DFT results

With r²SCAN+rVV10, we obtain for amorphous 55Al$_{2}$O$_{3}$·45MgO (remark: a learned potential made the glass) a mass per unit volume of 3.11 g cm⁻³.